r2SCAN gives rhombohedral Sc$_{4}$IrZnGa$_{2}$ (space group R$\bar{3}$m) a convex hull distance ΔE$_{hull}$ of 22 meV/atom, a cohesion energy of 4.52 eV/atom, a total DOS at the Fermi energy of 0.42 per eV per atom, a band value of the electronic specific heat coefficient of 7.84 mJ/(mol K²), a ρ of 6.65 g/cc and a SOC-corrected formation energy of -0.719 eV/atom.